Computed values

Calculations on cubic LiCdGa3As4 (space group P-43m) with r2SCAN+rVV10 yield a magnetic moment per atom of 0.0 μB/atom.

Calculations on triclinic K8SrCdW4ReO20(AsO4) (space group P1) with DFT-r2SCAN yield a magnetic moment per atom of 0.0 μB/atom.

With DFT-r2SCAN, we obtain for tetragonal LiCd2GaS4 (space group I-42m) a V/N of 23 Å^3/atom.

With r2SCAN+U shifted to the HSE06 gap, we obtain for triclinic Ba2SrCr2O8 (space group P1) a calculated onset–gap separation (E_onset − E_gap) of 0.04 eV, a direct-transition absorption onset at α = 10 × 10⁴ cm⁻¹ of 2.46 eV, a direct contribution to the absorption coefficient at 589 nm of 0.00 per μm and a theoretical maximum power conversion efficiency of a 0.5 μm thick solar cell from direct absorption of 9.5 %.

With DFT-r2SCAN, we obtain for tetragonal Y2Ga2Sn (space group P4/mbm) a V/N of 23 Å^3/atom.

With DFT-HSE06, we obtain for a F_Te center in orthorhombic BaCuScTe2Se (space group Cmcm) a transition level ε(+1/0) measured from the VBM of 1.00 eV and a transition level ε(+1/0) measured down from the CBM of 0.02 eV.

With DFT-PBEsol, we obtain for orthorhombic La2ZrTaGe2 (space group Immm) a calculated bandgap energy of 0.0 eV.

Calculations on tetragonal WGaSi (space group P4/nmm) with DFT-r2SCAN yield a V/N of 14 Å^3/atom.

Calculations on CoCl2·2H2O (space group C2/m) with r2SCAN+U+rVV10 yield an electron occupation of the 3d subshell per cobalt atom of 7.2, a cobalt 3d band centre (filled states only, valence band top at zero) of -2.49 eV, an electron occupation of the 2p subshell per oxygen atom of 5.1, an oxygen 2p band centre (filled states only, valence band top at zero) of -4.77 eV, an electron occupation of the 1s subshell per hydrogen atom of 0.4 and a hydrogen 1s band centre (filled states only, valence band top at zero) of -7.55 eV.

With HSE06 + spin-orbit coupling, we obtain for CB electrons in monoclinic ZnMo2O7 (space group P21) (remark: The electrons are so heavy that they may hop rather than move in bands, which the calculation assumes) a thermoelectric power at 600 K and a carrier density of 1e+18 cm⁻³ of -824 uV/K, a thermoelectric power at 600 K and a carrier density of 1e+19 cm⁻³ of -626 uV/K, a thermoelectric power at 600 K and a carrier density of 1e+20 cm⁻³ of -428 uV/K and a thermoelectric power at 600 K and a carrier density of 1e+21 cm⁻³ of -233 uV/K.

With r2SCAN+rVV10, we obtain for the cubic Nb3Ge (111)/orthorhombic TiSi (001) interface a work of separation of 3.80 J/m^2, a d_min (film–substrate) of 2.52 Å and a work function difference (film minus the substrate) of -0.29 eV.

Calculations on nevskite (bismuth monoselenide) (space group P-3m1) with r2SCAN+rVV10 yield a root-mean-square displacement of Bi along one axis at 0 K of 0.038 Å and a root-mean-square displacement of Se along one axis at 0 K of 0.045 Å.

Calculations on rhombohedral ordered Ba0.8Ca0.2Te (space group R-3m) (T = 300 K) with r2SCAN+rVV10 yield a third-order anharmonic force in classically sampled thermal configurations as a percent of the harmonic force of 21, a percentage of the inverse lifetime of heat-carrying phonons due to four-phonon collisions of 12 and an off-diagonal contribution to lattice thermal conductivity in percent of 5.

With HISS, we obtain for tetragonal VNi (space group P4/mmm) a c13 of 146.8 GPa, a c33 of 422.7 GPa, a c44 of 130.2 GPa, a Poisson's ratio from the Hill-averaged bulk and shear moduli of 0.320, a polycrystalline P-wave velocity of 6.761 km s⁻¹ and an aggregate shear-wave velocity V_S of 3.477 km s⁻¹.

With r2SCAN+rVV10, we obtain for the cubic K (100)/rhombohedral Al2O3 (11-23) interface a d_min (film–substrate) of 2.48 Å and an interfacial dipole energy of -1.31 eV.

Calculations on a F_i center in monoclinic sodium hexafluoroscandate (space group P21/c) (Δμ at the growth limit of lowest defect ΔH_f) with r2SCAN with HSE06 band edges yield a defect formation energy ΔH_D,q (q = +1, E_F = E_V) of 0.38 eV, a defect formation energy ΔH_D,q (q = 0, E_F = E_V) of 1.55 eV and a defect formation energy ΔH_D,q (q = -1, E_F = E_V) of 4.12 eV.

Calculations on an isolated sheet of monoclinic AsSeCl (space group C2/m) (1-layer) with rVV10 yield a reciprocal of the direction-averaged inverse hole effective mass of 0.707 m_0.

Calculations on orthorhombic Fe6Pd5Au (space group Immm) with DFT-r2SCAN yield a ρλ figure of merit along the worst transport axis of 10.2 ×10⁻¹⁶ Ω m² and a transport spin polarization of 49 %.

Calculations on tetragonal Hf2MoIr (space group P4/mmm) with DFT-r2SCAN yield a spectral width of the hyperbolic regime of 0.00 eV and an average imaginary part of the interband relative permittivity (800–2500 nm) of 45.

Calculations on HfTi (space group Pm-3m) with DFT-PBEsol yield an elastic shear modulus of 12 GPa and a Young modulus of 36 GPa.

With DFT-r2SCAN, we obtain for orthorhombic ErCoSn (space group Pnma) (remark: 4f moments left out) a logarithmic derivative of the magnetic moment with respect to volume of 1.31 and a bulk modulus of elasticity of 78.6 GPa.

Calculations on rhombohedral AcURu2 (space group R-3m) with DFT-r2SCAN yield a Re(ε) at 633 nm of 5.1 and an imaginary part of the dielectric function at 633 nm of 32.

With DFT-r2SCAN, we obtain for orthorhombic Y3Pt2Ge3 (space group Cmcm) a CIELAB lightness of 73, a colour parameter a* of 3, a b* value of 2 and a CIELAB chroma C* of 3.

With DFT-r2SCAN, we obtain for CaYPd5Si2 (space group P4/mmm) an electron occupation of the 4d subshell per yttrium atom of 1.9, an occupied Y 4d band center relative to the Fermi level of -2.96 eV, an electron occupation of the 4d subshell per palladium atom of 9.4, an occupied Pd 4d band center relative to the Fermi level of -3.20 eV, an electron occupation of the 3p subshell per silicon atom of 3.0 and an occupied Si 3p band center relative to the Fermi level of -3.71 eV.